DFT results

Ti5CN7 in No. 47 by r2SCAN meta-GGA -> volume of the conventional unit cell 143.1 Å³, number of formula units Z 1
KO8 in No. 107 by HSE06 hybrid DFT -> volume of the conventional unit cell 287.2 Å³, number of formula units Z 2, volume per atom 15.95 Å³
indium tribromide in No. 12 by PBE0 -> volume of the conventional unit cell (16 atoms) 586.1 Å³, volume per atom 36.63 Å³
AgNaC2N2 in No. 166 by r2SCAN meta-GGA -> volume of the conventional unit cell (hexagonal axes, 18 atoms) 306.9 Å³
CrLuO4 in No. 141 by HSE06 hybrid DFT -> volume of the conventional unit cell 304.1 Å³, number of formula units Z 4, volume per atom 12.67 Å³
Al8Cu2RhTi in No. 89 by DFT (PBEsol) -> volume of the conventional unit cell (12 atoms) 185.9 Å³
NiSc in No. 221 by r2SCAN+D3 -> volume of the conventional unit cell (2 atoms) 30.56 Å³
HgMgS2 in No. 160 by SevenNet-l3i5 (machine-learned potential) -> volume of the conventional unit cell (hexagonal axes) 300.9 Å³, number of formula units Z 3
Ru2MoZrN2 in No. 99 by DFT (PBE) -> volume of the conventional unit cell (Z = 1) 77.59 Å³, volume per atom 12.93 Å³
IrHfSi in No. 62 by revTPSS -> volume of the conventional unit cell (Z = 4) 185.6 Å³
HfSc2SrO6 in No. 148 by MACE-MPA-0+D3(BJ) (machine-learned potential) -> volume of the conventional unit cell (hexagonal axes, 30 atoms) 423.3 Å³
GaTlF6 in No. 148 by HSE06 hybrid DFT -> volume of the conventional unit cell (hexagonal axes) 343.6 Å³, number of formula units Z 3